First-principles data

Crystal & Symmetry & System & Method & Harmonic heat capacity at 298 K by r2SCAN [J/(mol K)] \\
\hline
orthorhombic RbBeAuS$_2$ & Cccm & - & r2SCAN, harmonic, at constant volume & 109.5 \\
ThCr2Si2-type ScCo$_2$Si$_2$ & - & element: Sc & r2SCAN+rVV10, harmonic, at constant volume & 105.0 \\
PdPtBr4 & R-3 & - & r2SCAN+rVV10, harmonic, at constant volume & 143.4 \\